Calculated properties

Crystal; Functional; Unit cell volume [Å³]; Number of formula units Z
cubic Laves phase YRh₂; DFT (PBEsol); 412.4; 8